r²SCAN+rVV10 predicts that amorphous Sn0.46In0.27Al0.16Zn0.11O1.675 (remark: a learned potential made the glass) has a minimum thermal conductivity at 300 K (Cahill-Pohl model) of 0.99 W/mK, a high-temperature amorphous limit of thermal conductivity (Cahill–Pohl) of 1.1 W/mK, a longitudinal sound velocity of 5.31 km/s and a shear sound velocity of 2.75 km/s. PET-OMat-S (machine-learned potential) predicts that USb (space group P63/mmc) (starting prototype: wurtzite) has a ΔE relative to the B1 phase of 437.4 meV per atom. Meep, on r²SCAN with the gap of HSE06 gives Bi2ZrO4S (space group P4/mmm) an extinction ratio of the wire-grid polariser at a wavelength of 248 nm of 43.9 dB and a pass-axis transmittance of the wire grid at 248 nm of 35 %. r2SCAN gives TaV2W3 (space group Amm2) (at the lattice parameters of TaNb2W3) an electron-phonon coupling constant λ of 0.665 and an electron mean free path at 300 K of 5.096 nm. r2SCAN predicts that Fe2Co3Ge (space group P-3m1) (remark: metallic, and in good metals electrons carry most of the heat) has a K/G of 1.85, a longitudinal wave speed cL of 6.30 km/s, a S-wave velocity VS of 3.53 km/s, an average sound speed v_avg of 3.93 km/s, a Debye temperature of 517 K and a κ_min of 1.5 W/mK. r2SCAN gives a neutral Al vacancy in Co2Al5 (space group P63/mmc) (site 12k at 0.19 0.39 0.06, Al-rich) (remark: ends as Co on Al's site beside a vacancy of Co) a formation energy of 1.79 eV. r2SCAN gives LiYPt2Ge2 (space group P-3m1) an average Bader volume per Li atom of 3.2 Å3, an average Bader volume per Y atom of 15.2 Å3, an average Bader volume per Pt atom of 26.0 Å3 and an average Bader volume per Ge atom of 17.5 Å3. r²SCAN+rVV10 predicts that α-SrTa2O6(101) on a cubic LiI(111) substrate has a work of separation of 1.02 J m-2, a shortest distance across the interface of 1.85 Å and a dipole potential step across the interface of -1.79 eV. r²SCAN+rVV10 gives CsAuBr2Cl (space group I4/mmm) a calculated direct gap Eg^dir of 0.47 eV and a bandgap calculated with spin–orbit coupling (SOC) of 0.40 eV. r²SCAN+U gives Ba2Nd2Fe4O11 (space group Cmmm) a shear modulus G of 83.8 GPa, an elastic modulus (E) of 214 GPa, a Poisson ratio (ν) of 0.28, a density ρ of 6.57 g cm⁻³, a bulk modulus B of 159 GPa and an AU of 0.21. optB88-vdW predicts that LaIrSb (space group P-62m) has a density of electronic states g(E) within roughly 0.2 eV on either side of the Fermi level of 0.605 states/eV per atom. r2SCAN predicts that Rb2HAsO4·2H2O (space group P21/c) has an elastic stiffness constant C46 of 1.6 GPa. r2SCAN gives SrAs2O6 (space group P-31m) an electron Fröhlich coupling constant of 2.10, an e⁻ polaron binding energy of 138 meV, a polaron-renormalized electron effective mass of 0.71 mₑ and a ⟨ħω_LO⟩ of 64 meV. r2SCAN predicts that Ta4AlC3 (space group P63/mmc) has an ωp (E ∥ a) of 3.7 eV and a Drude plasma energy ħω_p in the c direction of 3.0 eV. r2SCAN gives La4RuCu (space group C2/c) an electric field gradient Vzz at Ru of -23.2 ×10²¹ V/m², an asymmetry parameter of the electric field gradient at Ru of 0.30, a Ru quadrupolar coupling constant CQ (absolute value) of 259 MHz, a highest NQR transition frequency for Ru of 76.3 MHz, an electric field gradient Vzz at Cu of 1.67 ×10²¹ V/m² and an asymmetry parameter of the electric field gradient at Cu of 0.77. r²SCAN+rVV10 gives SnIn4Te7 (space group P-3m1) a softest optical mode frequency at q = 0 (negative if unstable) of -44.75 1/cm. PET-OMat-S (machine-learned potential) predicts that Au2SnSb (space group R-3m) (remark: doubtful: it relaxed to a cell whose proportions differ from the given one's by over 8%) has a softest optical mode frequency at q = 0 (negative if unstable) of 68.74 1/cm. r2SCAN gives Sc3PtSi3 (space group Pnma) a calculated E_gap of 0.00 eV. When ZnS (zincblende, F-43m) is measured, the band gap is 3.66 eV (300 K, direct). PBEsol gives ZnS (space group P3m1) a calculated direct gap Eg,dir of 2.119 eV. r2SCAN gives MgSn(AsO4)2 (space group C2/m) an average phonon frequency of the Mg atoms of 291 1/cm, an average phonon frequency of the Sn atoms of 204 1/cm, an average phonon frequency of the As atoms of 334 1/cm and an average phonon frequency of the O atoms of 483 1/cm. r²SCAN with HSE06 band edges predicts that the Li_Ca defect in CaGeO3 (space group P-1) (2i site at (0.28, 0.89, 0.87), under the growth conditions most favorable for the defect) has an energy of defect formation with the Fermi level at the gap centre of 0.90 eV. HSE06 gives the (10-1) surface of Y2ScCrS6 (space group P21/c) (top layer S, then S and S, from the bulk band edges) a surface electron affinity χ of 4.10 eV. HSE06 predicts that SrCa2F7 (space group C2/m) has a calculated direct gap Eg^dir of 2.85 eV. r2SCAN gives the interface between Zr5Ge3 and SiGe(110) an interfacial energy σ of 0.72 J m-2. r2SCAN predicts that Rb2NaAgTiSe4 (space group C222) (at p = 4 GPa) has a lattice parameter a of 6.392 Å, a length of lattice vector b of 13.00 Å, a lattice constant c of 5.894 Å, a density ρ of 4.513 g cm⁻³, a ⟨dNN⟩ of 2.685 Å and a shortest Se–neighbor distance in the first coordination shell of 2.401 Å. r2SCAN gives TaNb2C3 (space group P-6m2) a density of electronic states g(E) within roughly 0.4 eV on either side of the Fermi level of 0.713 states/eV per atom. r2SCAN gives C10H9I3N2 (space group P-1) a r2SCAN gap without SOC of 1.59 eV. r²SCAN+rVV10 predicts that amorphous Hf0.66Si0.21Al0.13OxNy (N/(N+O) = 0.1) (remark: a learned potential made the glass) has a density ρ of 7.536 g cm⁻³, an elastic modulus (E) of 138.971 GPa, an average cation coordination number of 5.614, an avg. bond length of 2.017 Å and an energy of formation of -3.266 eV/atom. r²SCAN+rVV10 predicts that amorphous Ge33Se51Te16 (remark: a learned potential made the glass; this method failed its lab check; its conductivities tend to be low) has an Allen-Feldman thermal conductivity at 100 K of 0.131 W/mK, an Allen-Feldman thermal conductivity at 150 K of 0.139 W/mK, an Allen-Feldman thermal conductivity at 200 K of 0.143 W/mK, an Allen-Feldman thermal conductivity at 250 K of 0.145 W/mK, an Allen-Feldman thermal conductivity at 400 K of 0.148 W/mK and an Allen-Feldman thermal conductivity at 500 K of 0.148 W/mK. r²SCAN+U predicts that Cs4Ni3O6 (space group P-1) has a distance to the convex hull of 0.0 meV per atom and a density ρ of 5.10 g cm⁻³. r²SCAN+rVV10 gives C10H12IN3O6S (space group P21/m) a V/N of 10.0 Å³ per atom. r2SCAN gives Ho3GaO6 (space group Cmc21) (at 300 kelvin) a frequency ω at which the normalized cumulative κL of 100 nm grains reaches 50% of 65 1/cm and a frequency ω at which the normalized cumulative κL of 100 nm grains reaches 90% of 189 1/cm.